Simulation summary

* Rh$_{4}$La$_{3}$Ge$_{4}$ [Immm], (001) in-plane biaxial strain of -3%: r2SCAN V/N 20 Å3/atom
* CrSbTe$_{4}$ [C2/m]: r²SCAN+rVV10 V/N 29 Å3/atom